Computed values

compound; symmetry; system; method; work function φ [eV]
Al2 Ni1 Ti1(110); P4/mmm; 4.0 Å thick layer; MS1; 4.26
LiSc2O3; Immm; (150) surface; DFT (r2SCAN); 1.98